DFT results

[r²SCAN] Hg3In2S6 (R3): net magnetic moment = 0.00 μB per formula unit
[r²SCAN+rVV10] Th5Sb4 (P63/mcm): net magnetic moment = 0.00 μB per formula unit
[r²SCAN] Ni4O5Zn (C2/m, #12): net magnetic moment = 0.00 μB per formula unit
[PBE] BeO2SZr (C2221, #20): net magnetic moment = 0.00 μB per formula unit
[r²SCAN] Cs2O5Ti2 (R-3m, #166): net magnetic moment = 0.00 μB per formula unit
[r²SCAN] CuLaNiSi2 (I-4m2, #119): net magnetic moment = 0.00 μB per formula unit
[HSE06] ScSe2Tl (R-3m, #166): net magnetic moment = 0.00 μB per formula unit
[r²SCAN] O4SiV2 (Fd-3m, #227): net magnetic moment = 0.00 μB per formula unit
[LDA] Ag3Ca4In (R-3m, #166): net magnetic moment = 0.00 μB per formula unit
[r²SCAN0] R-phase BiFeO3 (remark: in its own antiferromagnetic order): net magnetic moment = 0.00 μB per formula unit
[r²SCAN] BaO3Ti (P4bm, #100): net magnetic moment = 0.00 μB per formula unit
[r²SCAN] K3S3Ti (Cmce, #64): net magnetic moment = 0.00 μB per formula unit